Au in I4/mmm by r²SCAN → imaginary part of the interband dielectric function at 0.5 eV 0.00, imaginary part of the interband dielectric function at 0.75 eV 0.00, imaginary part of the interband dielectric function at 1 eV 0.00, imaginary part of the interband dielectric function at 1.25 eV 0.00, imaginary part of the interband dielectric function at 1.5 eV 0.00, imaginary part of the interband dielectric function at 2 eV 3.4